Simulation summary

We ran linear response in r²SCAN on Sc3SiS2 [Immm] and found that its λep (r2SCAN, with any SOC correction) is 0.23.
When hexagonal vanadium disilicide (spin-orbit: if heavy) is calculated with linear response in r²SCAN, the λep (r2SCAN, with any SOC correction) is 0.40.